Computed values

Y6AlSi2 (Immm) | r2SCAN, harmonic, at constant volume | harmonic heat capacity at 298 K by r2SCAN: 211.5 J/(mol K)
Cs2 Hf1 Se3 (Cmcm) | r2SCAN+rVV10, harmonic, at constant volume | harmonic heat capacity at 298 K by r2SCAN: 145.2 J/(mol K)
Li6Ba2Mg (C2/m) | r2SCAN+rVV10, harmonic, at constant volume | harmonic heat capacity at 298 K by r2SCAN: 210.6 J/(mol K)
Ge2 K2 O7 Pb2 (P-3) | r2SCAN, harmonic, at constant volume | harmonic heat capacity at 298 K by r2SCAN: 261 J/(mol K)
Fe1 U1 Zn2 (P2$_{1}$/m) | r2SCAN, harmonic, at constant volume | harmonic heat capacity at 298 K by r2SCAN: 94.4 J/(mol K)
Zn3BeTe4 (Pmn21) | r2SCAN+rVV10, harmonic, at constant volume | harmonic heat capacity at 298 K by r2SCAN: 185.6 J/(mol K)
Ba1 Cu4 O4 (P4/nbm) | r2SCAN, harmonic, at constant volume | harmonic heat capacity at 298 K by r2SCAN: 188.1 J/(mol K)
Ga1 O6 Sc3 (R-3) | r2SCAN, harmonic, at constant volume | harmonic heat capacity at 298 K by r2SCAN: 188 J/(mol K)
CuMg2ScTe4 (I-42m), element: Cu | r2SCAN+rVV10, harmonic, at constant volume | harmonic heat capacity at 298 K by r2SCAN: 189.6 J/(mol K)
Bi2 Pt1 Zr6 (P-62m) | r2SCAN, harmonic, at constant volume | harmonic heat capacity at 298 K by r2SCAN: 216.0 J/(mol K)
Co3 Ga2 Mn3 (P-4m2) | r2SCAN, harmonic, at constant volume | harmonic heat capacity at 298 K by r2SCAN: 182.4 J/(mol K)
WC-type OsB | r2SCAN, harmonic, at constant volume | harmonic heat capacity at 298 K by r2SCAN: 36.4 J/(mol K)